DFT results

| compound | symmetry | observed | method | result |
|---|---|---|---|---|
| LuInN2 | I41/amd | - | DFT-PBEsol | entropy S at T = 298.15 K 99.12 J/(mol K) |
| La2Ir3AgSb4 | P-4m2 | - | DFT-r2SCAN | E above hull 58 meV/atom; cohesive energy 4.94 eV/atom; DOS at the Fermi level 0.43 per eV per atom; unrenormalized Sommerfeld coefficient γ0 10.2 mJ/(mol K²); crystal density 10.67 g cm⁻³; spin-orbit-corrected formation energy per atom -0.703 eV/atom |
| SrIrSi | Cmce | - | DFT-r2SCAN | E above hull 0.0 meV/atom; cohesive energy 5.39 eV/atom; DOS at the Fermi level 0.28 per eV per atom; unrenormalized Sommerfeld coefficient γ0 2.01 mJ/(mol K²); crystal density 7.03 g cm⁻³; spin-orbit-corrected formation energy per atom -0.855 eV/atom |
| Y2TiCo16 | R3m | - | DFT-r2SCAN | E above hull 0.0 meV/atom; cohesive energy 4.77 eV/atom; DOS at the Fermi level 0.84 per eV per atom; unrenormalized Sommerfeld coefficient γ0 37.8 mJ/(mol K²); crystal density 7.96 g cm⁻³ |
| zinc-blende magnesium selenide (MgSe) | F-43m | MgSe (phase not stated): standard entropy = 62.8 J/(mol K) (298 K); MgSe (rock salt, Fm-3m): heat capacity = 47.98 J/(mol K) (298 K) | DFT-PBEsol | coefficient of linear expansion at 300 K averaged over the three principal axes 4.745 ppm/°C; mode-averaged Grüneisen parameter at T = 300 K 0.466; Cp (300 K) 46.08 J/(mol K); entropy S at T = 298.15 K 66.36 J/(mol K) |
| orthorhombic calcium zirconium oxide (CaZrO3) | Pnma | heat capacity = 23.88 cal/(mol K) (298 K) | r²SCAN, quasi-harmonic to first order, at constant pressure, with the electrons' part, if any | r2SCAN isobaric heat capacity at 300 K 102.0 J/(mol K) |
| SrY2MnN4 | Cmcm | - | DFT-r2SCAN | E above hull 65 meV/atom; cohesive energy 5.39 eV/atom; DOS at the Fermi level 0.11 per eV per atom; unrenormalized Sommerfeld coefficient γ0 2.08 mJ/(mol K²); crystal density 5.29 g cm⁻³ |
| Y3AlO6 | Cmc21 | - | r²SCAN, quasi-harmonic to first order, at constant pressure, with the electrons' part, if any | r2SCAN isobaric heat capacity at 300 K 193 J/(mol K) |
| CrFe4Rh5 | P4/mmm | - | DFT-r2SCAN | E above hull 28 meV/atom; cohesive energy 5.13 eV/atom; DOS at the Fermi level 0.70 per eV per atom; unrenormalized Sommerfeld coefficient γ0 16.4 mJ/(mol K²); crystal density 9.71 g cm⁻³ |
| Cu4TeSe2S | I-4 | - | DFT-r2SCAN | E above hull 17 meV/atom; cohesive energy 3.42 eV/atom; DOS at the Fermi level 0.70 per eV per atom; unrenormalized Sommerfeld coefficient γ0 13.20 mJ/(mol K²); crystal density 5.81 g cm⁻³; spin-orbit-corrected formation energy per atom -0.186 eV/atom |
| SrHf4(PO4)6 | R-3 | - | DFT-r2SCAN | isochoric heat capacity CV at T = 50 K 112 J/(mol K); isochoric heat capacity CV at T = 100 K 259 J/(mol K); isochoric heat capacity CV at T = 200 K 455 J/(mol K); isochoric heat capacity CV at T = 298 K 574 J/(mol K); isochoric heat capacity CV at T = 600 K 752 J/(mol K); isochoric heat capacity CV at T = 1000 K 822 J/(mol K) |
| La2Fe5Co12 | R-3m | - | DFT-r2SCAN | E above hull 126 meV/atom; cohesive energy 4.63 eV/atom; DOS at the Fermi level 0.81 per eV per atom; unrenormalized Sommerfeld coefficient γ0 36.1 mJ/(mol K²); crystal density 8.16 g cm⁻³ |
| L21 Ni2TaAl | - | - | DFT-r2SCAN | isobaric heat capacity at 300 K 96.4 J/(mol K); specific heat capacity at 300 K 0.296 J/(g K); electronic heat capacity 1.6 J/(mol K) |
| YSc3Au2 | Pmc21 | - | DFT-r2SCAN | E above hull 12 meV/atom; cohesive energy 4.55 eV/atom; DOS at the Fermi level 0.64 per eV per atom; unrenormalized Sommerfeld coefficient γ0 9.00 mJ/(mol K²); crystal density 7.58 g cm⁻³; spin-orbit-corrected formation energy per atom -0.756 eV/atom |
| LaAcO2Te | I4mm | - | DFT-r2SCAN | isochoric heat capacity CV at T = 50 K 41.0 J/(mol K); isochoric heat capacity CV at T = 100 K 71.0 J/(mol K); isochoric heat capacity CV at T = 200 K 100.5 J/(mol K); isochoric heat capacity CV at T = 298 K 112.0 J/(mol K); isochoric heat capacity CV at T = 600 K 121.0 J/(mol K); isochoric heat capacity CV at T = 1000 K 123.5 J/(mol K) |
| NbSO | Pm | - | PBEsol+DMFT | electronic specific heat coefficient 3.093 mJ/(mol K²) |
| CoZn2Si | P63/mmc | - | DFT-r2SCAN | E above hull 75 meV/atom; cohesive energy 3.25 eV/atom; DOS at the Fermi level 0.23 per eV per atom; unrenormalized Sommerfeld coefficient γ0 2.16 mJ/(mol K²); crystal density 6.99 g cm⁻³ |
| CsRb2Au3Sb2 | R-3m | - | r²SCAN+rVV10 | isochoric heat capacity CV at T = 50 K 136.0 J/(mol K); isochoric heat capacity CV at T = 100 K 176.0 J/(mol K); isochoric heat capacity CV at T = 200 K 192.8 J/(mol K); isochoric heat capacity CV at T = 298 K 196.0 J/(mol K); isochoric heat capacity CV at T = 600 K 198.4 J/(mol K); isochoric heat capacity CV at T = 1000 K 199.2 J/(mol K) |
| HfNi7 | Fm-3m | - | DFT-r2SCAN | E above hull 127 meV/atom; cohesive energy 4.99 eV/atom; DOS at the Fermi level 0.93 per eV per atom; unrenormalized Sommerfeld coefficient γ0 17.44 mJ/(mol K²); crystal density 10.52 g cm⁻³; spin-orbit-corrected formation energy per atom -0.127 eV/atom |
| Y6RhIn2 | P-62m | - | DFT-r2SCAN | E above hull 32 meV/atom; cohesive energy 4.44 eV/atom; DOS at the Fermi level 0.85 per eV per atom; unrenormalized Sommerfeld coefficient γ0 17.91 mJ/(mol K²); crystal density 5.70 g cm⁻³ |
| MnPtGeO6 | P-31c | - | r²SCAN+U | phonon entropy at 50 K 4.5 J/(mol K); phonon entropy at 100 K 23.4 J/(mol K); phonon entropy at 200 K 78.3 J/(mol K); phonon entropy at 298 K 133.2 J/(mol K); phonon entropy at 600 K 262.8 J/(mol K); phonon entropy at 1000 K 370.8 J/(mol K) |
| YNi2In | P63/mmc | - | PBEsol+DMFT | electronic specific heat coefficient 7.692 mJ/(mol K²) |
| Ag2CdSiS4 | I-42m | - | DFT-r2SCAN | phonon entropy at 50 K 56.0 J/(mol K); phonon entropy at 100 K 117.6 J/(mol K); phonon entropy at 200 K 212.8 J/(mol K); phonon entropy at 298 K 280.8 J/(mol K); phonon entropy at 600 K 412.0 J/(mol K); phonon entropy at 1000 K 512.0 J/(mol K) |
| BaAu3Al4 | P4/mmm | - | DFT-r2SCAN | E above hull 23 meV/atom; cohesive energy 3.93 eV/atom; DOS at the Fermi level 0.39 per eV per atom; unrenormalized Sommerfeld coefficient γ0 7.44 mJ/(mol K²); crystal density 8.23 g cm⁻³; spin-orbit-corrected formation energy per atom -0.628 eV/atom |